DFT results

1L arsenene on a niobium disulfide electrode was studied in r2SCAN+rVV10, where its unrelaxed work of separation equals 0.299 J/m², its spacing equals 3.22 Å, its work function of the contact equals 6.27 eV and its change of vacuum level on adding the sheet equals -0.818 eV.
1L tin monosulfide on a tantalum diselenide electrode was studied in r2SCAN+rVV10, where its unrelaxed work of separation equals 0.391 J/m², its spacing equals 3.078 Å, its work function of the contact equals 5.595 eV and its change of vacuum level on adding the sheet equals -0.657 eV.
Within r2SCAN+rVV10, 1L phosphorene on an aluminum (111) electrode is found to have a unrelaxed work of separation of 0.691 J/m², a spacing of 2.70 Å and a work function of the contact of 4.09 eV.
Within r2SCAN+rVV10, 1L zirconium trisulfide on a purple plague (111) electrode (remark: the sheet didn't stay whole) is found to have a unrelaxed work of separation of 2.152 J/m², a spacing of 2.149 Å, a work function of the contact of 4.396 eV and a change of vacuum level on adding the sheet of 0.610 eV.
Within r2SCAN+rVV10, 1L hafnium disulfide on a tungsten (100) electrode is found to have a unrelaxed work of separation of 2.493 J/m², a spacing of 1.943 Å, a work function of the contact of 4.199 eV and a change of vacuum level on adding the sheet of 0.912 eV.
Within r2SCAN+rVV10, monolayer arsenene on ZrTe2 is found to have a unrelaxed work of separation of 0.235 J/m², a spacing of 3.545 Å, a work function of the contact of 5.039 eV and a change of vacuum level on adding the sheet of -0.102 eV.
Within r2SCAN+rVV10, 1L WSSe (Se side down) on a zirconium silicon sulfide electrode is found to have a unrelaxed work of separation of 0.294 J/m², a spacing of 3.40 Å, a work function of the contact of 4.863 eV and a change of vacuum level on adding the sheet of 0.708 eV.
1L molybdenum ditelluride on a hafnium nitride (100) electrode was studied in r2SCAN+rVV10, where its unrelaxed work of separation equals 1.56 J/m², its spacing equals 3.02 Å, its work function of the contact equals 2.30 eV and its change of vacuum level on adding the sheet equals 1.93 eV.
1L tin disulfide on a gallium (010) electrode was studied in r2SCAN+rVV10 (remark: the sheet didn't stay whole), where its unrelaxed work of separation equals 7.498 J/m², its spacing equals 1.457 Å, its work function of the contact equals 4.900 eV and its change of vacuum level on adding the sheet equals 1.236 eV.
Within r2SCAN+rVV10, 1L arsenene on a 1T-TaSe<sub>2</sub> electrode is found to have a unrelaxed work of separation of 0.288 J/m², a spacing of 3.285 Å and a work function of the contact of 4.840 eV.
Within r2SCAN+rVV10, 1L platinum diselenide on a palladium (110) electrode is found to have a unrelaxed work of separation of 1.74 J/m², a spacing of 2.04 Å and a work function of the contact of 4.85 eV.
1L indium monoselenide on a vanadium (110) electrode was studied in r2SCAN+rVV10 (remark: the sheet didn't stay whole), where its unrelaxed work of separation equals 4.48 J/m², its spacing equals 1.90 Å, its work function of the contact equals 4.97 eV and its change of vacuum level on adding the sheet equals 0.0882 eV.
1L hafnium diselenide on a ruthenium (11-20) electrode was studied in r2SCAN+rVV10, where its unrelaxed work of separation equals 2.208 J/m², its spacing equals 1.563 Å, its work function of the contact equals 4.444 eV and its change of vacuum level on adding the sheet equals 0.423 eV.
Within r2SCAN+rVV10, 1L platinum diselenide on a zirconium carbide (100) electrode is found to have a unrelaxed work of separation of 0.818 J/m², a spacing of 2.89 Å, a work function of the contact of 3.88 eV and a change of vacuum level on adding the sheet of 0.666 eV.
1L antimony telluride on a niobium diselenide electrode was studied in r2SCAN+rVV10, where its unrelaxed work of separation equals 0.314 J/m², its spacing equals 3.33 Å, its work function of the contact equals 5.79 eV and its change of vacuum level on adding the sheet equals -0.801 eV.
Within r2SCAN+rVV10, 1L zirconium trisulfide on a tantalum diselenide electrode is found to have a unrelaxed work of separation of 0.279 J/m², a spacing of 3.38 Å, a work function of the contact of 5.59 eV and a change of vacuum level on adding the sheet of -0.0677 eV.
Within r2SCAN+rVV10, 1L tin monosulfide on a copper (100) electrode is found to have a unrelaxed work of separation of 1.09 J/m², a spacing of 2.41 Å, a work function of the contact of 4.61 eV and a change of vacuum level on adding the sheet of -0.667 eV.
Within r2SCAN+rVV10, 1L WSi<sub>2</sub>N<sub>4</sub> on a platinum (110) electrode is found to have a unrelaxed work of separation of 0.753 J/m², a spacing of 2.38 Å, a work function of the contact of 5.35 eV and a change of vacuum level on adding the sheet of -1.45 eV.
1L hafnium disulfide on an antimony (01-12) electrode was studied in r2SCAN+rVV10, where its unrelaxed work of separation equals 0.356 J/m², its spacing equals 3.37 Å and its work function of the contact equals 4.31 eV.
Within r2SCAN+rVV10, 1L tin monosulfide on a tantalum (100) electrode (remark: the sheet didn't stay whole) is found to have a unrelaxed work of separation of 4.950 J/m², a spacing of 1.877 Å, a work function of the contact of 3.953 eV and a change of vacuum level on adding the sheet of 0.533 eV.
Within r2SCAN+rVV10, monolayer WSi2N4 on Ag(110) is found to have a unrelaxed work of separation of 0.422 J/m², a spacing of 2.919 Å, a work function of the contact of 4.196 eV and a change of vacuum level on adding the sheet of -0.809 eV.
1L arsenene on a Td-MoTe<sub>2</sub> electrode was studied in r2SCAN+rVV10, where its unrelaxed work of separation equals 0.273 J/m², its spacing equals 3.22 Å, its work function of the contact equals 4.83 eV and its change of vacuum level on adding the sheet equals -0.0245 eV.
Within r2SCAN+rVV10, 1L tungsten diselenide on a gold (110) electrode is found to have a unrelaxed work of separation of 0.740 J/m², a spacing of 2.61 Å, a work function of the contact of 4.99 eV and a change of vacuum level on adding the sheet of -0.833 eV.
Within r2SCAN+rVV10, 1L platinum diselenide on a bismuth (0001) electrode is found to have a unrelaxed work of separation of 0.319 J/m², a spacing of 3.109 Å, a work function of the contact of 3.979 eV and a change of vacuum level on adding the sheet of 0.536 eV.